Simulation summary

Task: estimate the r²SCAN+U result for FMnNa2O3Sc (space group P4/nmm).
Answer: stabilization energy of the most stable spin configuration found, collinear or not, relative to the trial's own configuration 0.0 meV per magnetic atom, energy lowering due to spin noncollinearity with the structure frozen 0.0 meV per magnetic atom, noncollinear (NCL) energy gain ΔE vs. the lowest collinear (CL) state 0.0 meV per magnetic atom, E(lowest coplanar or collinear) − E(noncoplanar) 0.0 meV per magnetic atom, energy gain of the most stable spin configuration, collinear or otherwise, over ferromagnetic alignment 46 meV per magnetic atom and net magnetization μ₀M with unconstrained spin directions 0.00 T